PET-OMat-S (machine-learned potential) predicts that trigonal Ni₆PtGe₄ (P3m1, trigonal) has a cell volume V (11 atoms) of 147.9 Å³.
PET-OMat-S (machine-learned potential) gives monoclinic Cu₄SiGeS₆ (Cm, monoclinic) a cell volume V of 440.5 Å³ and a number of atoms in the cell of 24.
GGA-PBEsol gives rhombohedral Pb₂SSe (R3̄m, rhombohedral) a cell volume V (hexagonal axes) of 322.9 Å³ and a number of formula units Z of 3.
MACE-MPA-0 (machine-learned potential) gives rhombohedral SbP₃ (R3, rhombohedral) a cell volume V (hexagonal axes, 12 atoms) of 272.3 Å³.
r²SCAN gives cubic CsTlCl₃ (Fm3̄m, cubic) a cell volume V of 1392 Å³ and a number of atoms in the cell of 40.
HSE12 predicts that Pd6CoAl2 (Fmmm) (remark: not the ground state; doubtful) has a cell volume V of 516.9 Å³ and a number of formula units Z of 4.
r2SCAN+rVV10 predicts that C3H9B3Cl9N3Si3 (R3c) has a cell volume V (hexagonal axes) of 2918 Å³, a number of atoms in the cell of 180 and a volume per atom of 16.21 Å³.
r²SCAN predicts that cubic Y₃InN₄ (Pm3̄m, cubic) has a cell volume V of 114.1 Å³, a number of atoms in the cell of 8 and a volume per atom of 14.27 Å³.